When CaInSn4 (Immm) is calculated with LDA, the density of states within about 0.2 eV of the Fermi level is 0.472 states/eV per atom.

We ran r2SCAN on Cu4AgZr (#216) and found that its density of states within about 0.2 eV of the Fermi level is 0.525 states/eV per atom, its Drude plasma energy (mean over directions) is 4.190 eV and its resistivity times mean free path, ρλ (mean over directions) is 11.28 10⁻¹⁶ Ω m².

We ran LDA (VWN) on lanthanum diphosphide (#225) and found that its density of states within about 0.2 eV of the Fermi level is 1.077 states/eV per atom and its mean Fermi velocity is 5.235 10⁵ m/s.

When NiZr2P (#38) is calculated with r2SCAN, the density of states within about 0.2 eV of the Fermi level is 0.724 states/eV per atom, the mean Fermi velocity is 2.918 10⁵ m/s, the Drude plasma energy (mean over directions) is 3.230 eV and the resistivity times mean free path, ρλ (mean over directions) is 15.11 10⁻¹⁶ Ω m².

When BiPd3 (#139) is calculated with WC, the density of states within about 0.2 eV of the Fermi level is 0.430 states/eV per atom and the mean Fermi velocity is 5.223 10⁵ m/s.

We ran HSE03 on Mo3W (#71) (in the TiMo3 lattice) and found that its density of states within about 0.2 eV of the Fermi level is 0.452 states/eV per atom and its mean Fermi velocity is 7.911 10⁵ m/s.

We ran PBEsol on In3PdIrHf3 (#174) ((11-20)-plane biaxial strain: +2%) and found that its density of states within about 0.2 eV of the Fermi level is 0.390 states/eV per atom and its mean in-plane stress, positive in tension is 3.667 GPa.

When a (110)-oriented film of tin (thickness ≈ 8 Å) is calculated with rMS-RPBEl, the density of states within about 0.2 eV of the Fermi level is 0.514 states/eV per atom.

We ran PBEsol on Zn3PdBa (#221) (under an applied pressure of 2 GPa) and found that its density of states within about 0.2 eV of the Fermi level is 0.539 states/eV per atom.

When BaMn2Si2 (I4/mmm) is calculated with r2SCAN-L, the density of states within about 0.2 eV of the Fermi level is 0.495 states/eV per atom and the largest spin moment on one atom is 2.923 μB.

We ran PBEsol on the (100) surface plane of SnAg2 (#139) (7.3 Å thin film) and found that its density of states within about 0.2 eV of the Fermi level is 0.388 states/eV per atom.

When Ni8Ir (#139) is calculated with AM05, the density of states within about 0.2 eV of the Fermi level is 1.561 states/eV per atom, the spin polarisation near the Fermi level is -58.28 % and the largest spin moment on one atom is 0.719 μB.

We ran HSEsol+SOC on RhAuMg2 (#225) and found that its density of states within about 0.2 eV of the Fermi level is 0.413 states/eV per atom and its mean Fermi velocity is 6.454 10⁵ m/s.

We ran HSE06 on Rh2Mo (#71) and found that its density of states within about 0.2 eV of the Fermi level is 0.688 states/eV per atom, its mean Fermi velocity is 5.581 10⁵ m/s, its shear modulus (Hill average) is 140.2 GPa, its Young's modulus (Hill average) is 364.2 GPa, its Poisson's ratio (Hill average) is 0.299 and its longitudinal speed of sound in a polycrystal is 6.402 km/s.

When AlIrRuTa (#47) is calculated with WC, the density of states within about 0.2 eV of the Fermi level is 0.482 states/eV per atom and the mean Fermi velocity is 4.866 10⁵ m/s.

We ran LDA on FeNi (#221) and found that its density of states within about 0.2 eV of the Fermi level is 1.734 states/eV per atom, its mean Fermi velocity is 2.369 10⁵ m/s, its spin polarisation near the Fermi level is -79.97 % and its largest spin moment on one atom is 2.648 μB. In experiments on Fe0.5Ni0.5 (alloy, Fm-3m), the ordered moment is 2.6 μB (for Fe, neutron diffraction and magnetometry).